Simulation summary

YHfAs (space group P4/nmm) was studied in WC+SOC, where its density of states within about 0.2 eV of the Fermi energy equals 0.813 states/eV per atom.
Within HSE06 hybrid DFT, orthorhombic TaSiC2 (space group Pmn2_1, no. 31) is found to have a density of states within about 0.2 eV of the Fermi energy of 0.236 states/eV per atom.
Within r2SCAN+rVV10, a 2D slab of Mn2SSe2 (two monolayers stacked with a 180° twist, selenium above selenium) is found to have a density of states within about 0.2 eV of the Fermi energy of 0.267 states/eV per atom, a near-EF spin polarization of 99.98 %, a largest on-site spin moment of 4.016 μB and a bilayer E_bind per unit area of 0.236 J/m2.
Within SCAN, CdSe (space group Fm-3m) (at 2 GPa) (remark: doubtful: the average over energy may be far from the value at the Fermi level itself, and can even change the other way) is found to have a density of states within about 0.2 eV of the Fermi energy of 0.206 states/eV per atom and an average Fermi velocity of 3.424 10⁵ m/s.